Simulation summary

| compound | space group | case | functional | osmium isomer shift δ_IS (rel. to Ir-189 source) [mm/s] |
|---|---|---|---|---|
| OsLi₄H₆ | R3̄c, No. 167 | Mössbauer hyperfine parameters of 189Os | r²SCAN | 0.37 |
| OsK₂CsBr₈ | P2/m, No. 10 | Mössbauer hyperfine parameters of 189Os | r2SCAN+rVV10 | 1.11 |
| LiGd2OsO6 | P21/c | 189Os Mössbauer spectrum | r²SCAN | -0.22 |
| OsUCd₂O₈ | Cmmm, No. 65 | Mössbauer hyperfine parameters of 189Os | r²SCAN | -0.76 |